DFT results

We ran DFT-HSE06 on hexagonal KRb6O4 (space group P63mc, #186) and found that its calculated band-gap energy is 0.2 eV.